DFT results

orthorhombic Y$_{2}$BiWO$_{8}$ (Cmmm), (001) slab, terminated by half a plane of BiO$_{2}$ over Y by r2SCAN => surface energy 0.8 J/m²
inverse spinel magnesium indium oxide (P4$_{1}$22) by r2SCAN => largest Pockels coefficient 0.02 pm/V, largest n3r 0.19 pm/V, largest n3r over the permittivity along the field 0.02 pm/V